Calculated properties

Calculations on Au6HfIn [C2/m, No. 12] with r2SCAN yield a formation energy relative to the convex hull of 30 meV atom⁻¹, a cohesive energy per atom of 3.97 eV atom⁻¹, a DOS at the Fermi level of 0.21 per eV per atom, a γ_band of 3.84 mJ/(mol K²), a mass density of 16.83 g/cm^3 and a formation energy E_f calculated with spin–orbit coupling (SOC) of -0.325 eV atom⁻¹.